DFT (r2SCAN) run on MgBe2N2 (#164), T = 300 K finished: third- to second-order force ratio F_3/F_2 in percent at classical thermal displacements = 11, four-phonon percentage of the total scattering rate of heat-carrying phonons = 4, off-diagonal contribution to lattice thermal conductivity in percent = 1
DFT (r2SCAN) run on Au3AgZn4 (11-20) surface (#166), 11.0-Å-thick slab finished: surface energy γ = 0.92 J m⁻²
r2SCAN+rVV10 run on AlSi2P (R3m) finished: volume = 20.4 Å³ per atom
DFT (r2SCAN) run on Ir2GeSi (#31) finished: g(E_F) = 0.50 per eV per atom
r2SCAN with HSE06 band edges run on Ba8In8O19 (#8), N dopant on an O site, crystallographic site 4b, atomic coordinates (0.22, 0.11, 0.26) finished: zero-phonon energy for hole capture at a centre of charge -1 = 1.36 eV, relaxation energy E_rel (hole capture, initial charge -1) = 0.72 eV, average phonon energy for hole capture in charge state -1 = 40 meV, Huang–Rhys factor (lower bound) for hole capture in the -1 charge state = 17.9, classical hole capture barrier from the configuration coordinate diagram (initial charge -1) = 0.14 eV, emission maximum assuming radiative hole capture by a center of charge -1 = 0.64 eV
DFT (r2SCAN) run on GaAlAsSb (Pmc21) finished: volume = 25.9 Å³ per atom
r2SCAN+rVV10 run on (TiO2)0.81(Bi2O3)0.19 glass (remark: a learned potential made the glass; this method failed its lab check; its conductivities tend to be low) finished: Allen-Feldman thermal conductivity at 600 K = 1.04 W/mK
DFT (r2SCAN) run on Li2BiNbO6 (#146) finished: elastic shear modulus = 83 GPa, E-modulus = 203 GPa